Calculated properties

r²SCAN run on Y2Ti2O5S2 (space group I4/mmm, No. 139) finished: O p character of the valence band edge = 9 %